Computed values

DFT (PBEsol) run on trigonal Li7Ag2 (P-31m) finished: cell volume = 153.6 Å³, number of formula units Z = 1, volume per atom = 17.06 Å³
DFT (PBEsol) run on TiSiP2 (Pm) finished: cell volume = 58.31 Å³, number of atoms in the cell = 4
HSE06 hybrid DFT run on monoclinic In2MnZr2S6 (C2/m) (remark: not the ground state) finished: cell volume (22 atoms) = 537.1 Å³
r2SCAN+rVV10 run on orthorhombic Hg2CdO3 (Cmcm) finished: cell volume (24 atoms) = 368.2 Å³